Simulation summary

Calculations on MgZnSe2 (Pmn21, #31) (at a temperature of 300 K) with r2SCAN+rVV10 yield a frequency below which heat is carried in 100 nm grains (50%) of 61 cm-1 and a frequency below which heat is carried in 100 nm grains (90%) of 115 cm-1.
With r2SCAN meta-GGA, we obtain for MgCo2Al9 (P6/mmm) a states at the Fermi level per eV per atom of its element (Co 3d) of 0.44 and a states at the Fermi level per eV per atom of its element (Al 3p) of 0.16.
With r2SCAN meta-GGA, we obtain for La2ZnIn3 (Pmm2) a plasma frequency of 3.41 eV, a rms Fermi velocity of 4.54 ×10⁵ m/s, a resistivity times mean free path of 20.3 ×10⁻¹⁶ Ω m², a lowest plasma frequency of 2.86 eV, a highest plasma frequency of 4.11 eV and a resistivity times mean free path along best axis of 13.3 ×10⁻¹⁶ Ω m².
With r2SCAN+rVV10, we obtain for a-Si0.6Ca0.3Al0.1O1.65 (remark: a learned potential made the glass) a harmonic heat capacity (100 K) of 0.281 J/(g K), a harmonic heat capacity (150 K) of 0.434 J/(g K), a harmonic heat capacity (200 K) of 0.557 J/(g K), a harmonic heat capacity (250 K) of 0.656 J/(g K), a harmonic heat capacity (300 K) of 0.737 J/(g K) and a harmonic heat capacity (400 K) of 0.855 J/(g K).
With WC, we obtain for Ag2CdSnSSe3 (Amm2, #38) (remark: doubtful: it includes the strain energy of another functional's geometry) an energy relative to the Cm order of 51.53 meV/atom.
Calculations on Ta3Nb4Pd (Pmmm, #47) with r2SCAN meta-GGA yield a states at Fermi level with spin-orbit coupling of 0.90 per eV per atom.
With r2SCAN meta-GGA, we obtain for La2AuGa12 (P4/nbm, #125) a states at Fermi level with spin-orbit coupling of 0.28 per eV per atom.
Calculations on Na2Ta2(P2O7)3 (P63/m, #176) with r2SCAN meta-GGA yield a mean Bader charge (Na) of 0.90 e, a mean Bader charge (Ta) of 3.18 e, a mean Bader charge (P) of 3.89 e and a mean Bader charge (O) of -1.50 e.
With r2SCAN meta-GGA, we obtain for VMnAl (P4/nmm, #129) an electrons per atom (filled shells, V 3d) of 3.9, a band centre from the Fermi level (filled shells, V 3d) of -1.47 eV, an electrons per atom (filled shells, Mn 3d) of 5.8, a band centre from the Fermi level (filled shells, Mn 3d) of -2.45 eV, an electrons per atom (filled shells, Al 3p) of 2.4 and a band centre from the Fermi level (filled shells, Al 3p) of -3.97 eV.
Calculations on ScI2Br (Immm, #71) with r2SCAN+rVV10 yield a hole mass (along b) of 0.66 m_e, a hole mass (along c) of 0.88 m_e and a hole mass (along a) of 1.4 m_e.
Calculations on YRh2Zn (P4/mmm, #123) with r2SCAN meta-GGA yield an interband ε2 (0.5 eV) of 8.4, an interband ε2 (0.75 eV) of 20, an interband ε2 (1 eV) of 14, an interband ε2 (1.25 eV) of 15, an interband ε2 (1.5 eV) of 24 and an interband ε2 (2 eV) of 17.
With r2SCAN meta-GGA, we obtain for Cu3WO6 (Pa-3) a bulk over shear modulus of 2.27, a longitudinal sound speed of 5.57 km/s, a transverse sound speed of 2.94 km/s, a mean sound speed of 3.28 km/s, a Debye temperature of 431 K and a minimum lattice thermal conductivity of 1.2 W/(m K).
With rVV10, we obtain for Cl_Te (site 2 of 2) in Ga8Te2Se5S (P1, #1) (1 of 4 replaced) a substitution energy of -0.57 eV.
With r2SCAN+rVV10, we obtain for C12H9N3O2S (P-1) an energy above hull of 283 meV/atom, a cohesive energy of 5.14 eV/atom and a density of 1.58 g/cm³.
With r2SCAN shifted to the HSE06 gap, we obtain for Na4CaCl6 (Cmcm) a refractive index at long wavelengths of 1.63, an electronic permittivity of 2.65, a refractive index at 589 nm of 1.65, a birefringence at long wavelengths of 0.016, a birefringence at 589 nm of 0.017 and a Abbe number of 47.
With r2SCAN meta-GGA, we obtain for Sc2AlGe2 (Immm, #71) a bulk modulus of 95 GPa.
Calculations on Y3In5 (Cmmm) with DFT (PBEsol) yield a density of states within about 0.2 eV of the Fermi level of 0.509 states/eV per atom, a shear modulus (Hill average) of 34.41 GPa, a Young's modulus (Hill average) of 87.38 GPa, a Poisson's ratio (Hill average) of 0.270, a longitudinal speed of sound in a polycrystal of 3.932 km/s and a transverse speed of sound in a polycrystal of 2.208 km/s.
Calculations on Pu2Zn3Pd (R-3m, #166) with HSE06 hybrid DFT (remark: not the ground state) yield a density of states within about 0.4 eV of the Fermi level of 0.506 states/eV per atom, a spin polarisation near the Fermi level of 8.88 % and a largest spin moment on one atom of 4.966 μB.
Calculations on Y8SbAs3Te4 (R-3m, #166) with r2SCAN+rVV10 yield an absorption of a small sphere in water (400 to 700 nm) of 10 μm²/μm³ and an absorption of a small sphere in water (700 to 1350 nm) of 16 μm²/μm³.
Calculations on YMo3O11 (P21, #4) with r2SCAN+U yield a volume of 14.4 Å³/atom.
Calculations on Mn3Pd4Ga (I4/mmm, #139) with r2SCAN + spin-orbit coupling yield an orbital moments (spins along c, Pd) of 0.007 μB and an orbital moments (spins along a, Pd) of 0.006 μB.
With r2SCAN meta-GGA, we obtain for BaHgGe2O6 (P42/n, #86) a formation energy of -1.79 eV/atom.
Calculations on BaYScO4 (Pnma) with r2SCAN shifted to the HSE06 gap yield an onset of direct absorption at 1 per μm of 5.65 eV, a calculated onset above band gap of 0.37 eV, an onset of direct absorption at 10 per μm of 6.11 eV, a direct absorption at 589 nm of 0.00 per μm and an efficiency of an ideal solar cell 0.5 μm thick by direct absorption of 0.0 %.
With r2SCAN meta-GGA, we obtain for LaTiCrB6 (Imm2, #44) a formation energy of -0.63 eV/atom.
Calculations on Sc3RuRh2Si3 (Amm2, #38) with r2SCAN meta-GGA yield a states at the Fermi level of 0.36 per eV per atom.
With r2SCAN meta-GGA, we obtain for Nb2As (Pmma, #51) a volume of 17.1 Å³/atom.
Calculations on Pbcn CaB2O4(001) on Fd-3m ZnGa2O4(110) with r2SCAN+rVV10 yield a work of separation of 0.848 J/m², a shortest distance across of 1.92 Å and an interface dipole of -1.69 eV.
With r2SCAN with HSE06 band edges, we obtain for a largely disordered AlY electrode on a-HfO2, with 4.5 interfacial O atoms per nm² (remark: a learned potential made the glass; doubtful) a hole barrier of 4.627 eV.
With r2SCAN+rVV10, we obtain for BaCuBiSb (P4/nmm, #129) a field gradient Vzz (Ba) of -0.48 ×10²¹ V/m², a field gradient's asymmetry (Ba) of 0.00, a quadrupole coupling size (Ba) of 2.71 MHz, a highest NQR line (Ba) of 1.36 MHz, a field gradient Vzz (Cu) of -0.65 ×10²¹ V/m² and a field gradient's asymmetry (Cu) of 0.00.
With r2SCAN meta-GGA, we obtain for BGO (Bi4Ge3O12) a largest shear thickness coupling k2 of 0.0 %, a largest clamped film e31f of 0.03 C/m² and a largest harvesting figure of 0 GPa.
Calculations on La_Zr-F_i in baddeleyite (ZrO2) with PBE0 (remark: the host may rearrange around La_Zr–F_i(0)) yield a transition level above valence band (0/-2) of 2.37 eV.
Calculations on TeO2 (Fdd2, #43) with HSE06 hybrid DFT yield a formation energy of -0.92 eV/atom. As measured, TeO2 (P41212) has a formation enthalpy of -77.1 kcal/mol (298 K).